[PET-OMat-S (machine-learned potential)] monoclinic indium aluminum gallium arsenide In₂Al₃Ga₃As₈ (space group C2): unit cell volume = 803.3 Å³, number of atoms in the cell = 32, volume per atom = 25.10 Å³
[r2SCAN] tetragonal Na-Hg compound Na₃Hg₂ (space group P4₂/mnm): unit cell volume (20 atoms) = 549.6 Å³
[r2SCAN+rVV10] monoclinic rubidium iridium oxide Rb₄IrO₄ (space group C2/m): unit cell volume = 374.0 Å³, number of formula units Z = 2
[r2SCAN] CaMg3Te4 (space group R-3m): unit cell volume (hexagonal axes) = 667.2 Å³, number of atoms in the cell = 24
[r2SCAN] tetragonal terbium cobalt silicide TbCo₂Si₂ (space group I4/mmm): unit cell volume = 144.7 Å³, number of atoms in the cell = 10
[PBEsol] SnSi6C (space group Pm): unit cell volume = 146.6 Å³, number of formula units Z = 1
[r2SCAN] cubic Mg-Ta-Co-Ru compound MgTaCoRu (space group F4̄3m): unit cell volume (16 atoms) = 229.0 Å³
[PET-MAD-S 1.6 (machine-learned potential)] hexagonal Tl₃Br₂I (space group P6̄m2): unit cell volume (Z = 1) = 235.5 Å³
[r2SCAN+rVV10] monoclinic RbGeCl₂F (space group Cm): unit cell volume (Z = 2) = 275.1 Å³, volume per atom = 27.51 Å³
[PBE] trigonal magnesium beryllium oxide MgBe₃O₄ (space group P3m1): unit cell volume = 66.17 Å³, number of formula units Z = 1
[r2SCAN] tetragonal Fe-Rh-Ga-Al compound Fe₂Rh₄GaAl (space group P4/mmm): unit cell volume = 107.0 Å³, number of formula units Z = 1, volume per atom = 13.38 Å³
[r2SCAN] Au3IrOF4 (space group P-1): unit cell volume = 810.5 Å³, number of atoms in the cell = 54
[r2SCAN] trigonal cesium mercury iridium fluoride CsHgIrF₆ (space group P312): unit cell volume (Z = 1) = 189.5 Å³, volume per atom = 21.06 Å³
[PBE+U] orthorhombic barium indium nickel oxide Ba₂InNiO₅ (space group Fmmm): unit cell volume (Z = 8) = 1153 Å³, volume per atom = 16.01 Å³
[r2SCAN+rVV10] orthorhombic ordered AlP₀.₂₅As₀.₇₅ (space group Amm2): unit cell volume = 354.0 Å³, number of atoms in the cell = 16, volume per atom = 22.13 Å³
[PBEsol] rhombohedral BaSb₂B₂O₇ (space group R32): unit cell volume (hexagonal axes) = 491.6 Å³, number of atoms in the cell = 36, volume per atom = 13.66 Å³
[r2SCAN] cubic titanium antimonide TiSb (space group P2₁3): unit cell volume (Z = 4) = 156.8 Å³
[PET-OMat-S (machine-learned potential)] monoclinic Co-Pd-Ni compound Co₄PdNi₂ (space group Cm): unit cell volume (Z = 2) = 162.4 Å³
[HSE06] triclinic In₁₇Mo₃AsO₃₆ (space group P1): unit cell volume = 701.7 Å³, number of formula units Z = 1
[r2SCAN] orthorhombic Cu₂HgGeTe₄ (space group Fmm2): unit cell volume = 917.7 Å³, number of formula units Z = 4
[PBEsol] tetragonal lithium iron phosphide LiFeP (space group P4/nmm): unit cell volume (6 atoms) = 78.60 Å³, volume per atom = 13.10 Å³
[PBEsol] Hf3NbO8 (space group I-42m): unit cell volume (Z = 2) = 259.4 Å³
[r2SCAN] V2AlC MAX phase (space group P63/mmc): unit cell volume (Z = 2) = 95.12 Å³, volume per atom = 11.89 Å³
[PET-MAD-S 1.6 (machine-learned potential)] B11 ZrAg (space group P4/nmm): unit cell volume (4 atoms) = 80.53 Å³
[PBEsol] rhombohedral lithium tantalum vanadium selenide Li₂TaVSe₆ (space group R3): unit cell volume (hexagonal axes, Z = 3) = 609.7 Å³
[PBEsol] Pt4AgPdGe2 (space group Cm): unit cell volume = 243.0 Å³, number of formula units Z = 2
[r2SCAN] monoclinic nickel niobium nitride NiNb₂N₄ (space group C2/m): unit cell volume (140 atoms) = 1709 Å³
[r2SCAN] tetragonal Cs₅Au₂Po (space group I4/mcm): unit cell volume (32 atoms) = 1587 Å³
[PET-OMat-S (machine-learned potential)] monoclinic Au-In compound AuIn₄ (space group C2/m): unit cell volume (Z = 2) = 262.2 Å³
[r2SCAN+rVV10] cubic Sb₂O₃: unit cell volume (80 atoms) = 1366 Å³
[r2SCAN] tetragonal magnesium manganese silicide MgMnSi (space group P4/nmm): unit cell volume (Z = 6) = 315.5 Å³
[SOGGA] tetragonal Ni-Pt-Pd compound Ni₂PtPd (space group P4/mmm): unit cell volume = 50.27 Å³, number of atoms in the cell = 4